DFT results

When BaTl2 (Imma) is calculated with anisotropic Eliashberg theory in PBEsol, the anisotropic Eliashberg Tc is 0.0 K. We ran anisotropic Eliashberg theory in PBEsol on ordered Zr0.5Ti0.5Al3 (Fm-3m) and found that its anisotropic Eliashberg Tc is 0.3 K. When SrGaSi (P-6m2) is calculated with anisotropic Eliashberg theory in PBEsol, the anisotropic Eliashberg Tc is 7.6 K. When A15 Ti3Au is calculated with anisotropic Eliashberg theory in PBEsol, the anisotropic Eliashberg Tc is 0.3 K. When it is measured, the superconducting temperature is 1 K (A15, highest reported at stoichiometric composition). We ran anisotropic Eliashberg theory in PBEsol on ordered BaIn1.5Ga0.5 (Cm) and found that its anisotropic Eliashberg Tc is 0.0 K. When Zr2Te (P4/nmm) is calculated with anisotropic Eliashberg theory in PBEsol, the anisotropic Eliashberg Tc is 0.0 K. When BaAgAu (P-6m2) is calculated with anisotropic Eliashberg theory in PBEsol, the anisotropic Eliashberg Tc is 0.0 K. We ran anisotropic Eliashberg theory in PBEsol on Na2AgSn (F-43m) and found that its anisotropic Eliashberg Tc is 0.2 K. When La6YTh (P3m1) is calculated with anisotropic Eliashberg theory in PBEsol, the anisotropic Eliashberg Tc is 8.6 K. We ran anisotropic Eliashberg theory in PBEsol on CuTiS2 (P6_3mc) and found that its anisotropic Eliashberg Tc is 5.1 K. We ran anisotropic Eliashberg theory in PBEsol on ThRhH6 (F-43m) and found that its anisotropic Eliashberg Tc is 0.0 K. When BaTaO3 (Pm-3m) is calculated with anisotropic Eliashberg theory in PBEsol, the anisotropic Eliashberg Tc is 0.0 K. We ran anisotropic Eliashberg theory in PBEsol on MoP (I41md) and found that its anisotropic Eliashberg Tc is 3.7 K. We ran anisotropic Eliashberg theory in PBEsol on Ba2CaSi (P4/nmm) and found that its anisotropic Eliashberg Tc is 0.0 K. When NaSrAg4 (F-43m) is calculated with anisotropic Eliashberg theory in PBEsol, the anisotropic Eliashberg Tc is 0.0 K. When TlPbSe2 (P4/mmm) is calculated with anisotropic Eliashberg theory in PBEsol, the anisotropic Eliashberg Tc is 8.4 K. When ScHfBeAl3 (R-3m) is calculated with anisotropic Eliashberg theory in PBEsol, the anisotropic Eliashberg Tc is 0.2 K. When Ta2B (I4/m) is calculated with anisotropic Eliashberg theory in PBEsol, the anisotropic Eliashberg Tc is 0.4 K. In experiments on Ta2B (C16 (Al2Cu type), I4/mcm), the superconducting temperature is 3.12 K. We ran anisotropic Eliashberg theory in PBEsol on Li2RhIn (F-43m) and found that its anisotropic Eliashberg Tc is 0.0 K. We ran anisotropic Eliashberg theory in PBEsol on SrCuSi3 (I4mm) and found that its anisotropic Eliashberg Tc is 0.0 K. We ran anisotropic Eliashberg theory in PBEsol on ZrAu2Cd (Fm-3m) and found that its anisotropic Eliashberg Tc is 0.5 K. When Li3ZrP2 (P-3m1) is calculated with anisotropic Eliashberg theory in PBEsol, the anisotropic Eliashberg Tc is 1.3 K. We ran anisotropic Eliashberg theory in PBEsol on AuTaS2 (P-6m2) and found that its anisotropic Eliashberg Tc is 0.0 K. When CaRhSi2 (Cmcm) is calculated with anisotropic Eliashberg theory in PBEsol, the anisotropic Eliashberg Tc is 4.9 K.